Simulation summary

DFT (r2SCAN) run on Ca-Ni-Pt compound Ca3Ni8Pt (R-3m) finished: calculated band gap = 0.00 eV
DFT (PBEsol) run on Pd-Pt compound PdPt4 (C2/m), ε_[010] = -0.5%, uniaxial finished: calculated band gap = 0.00 eV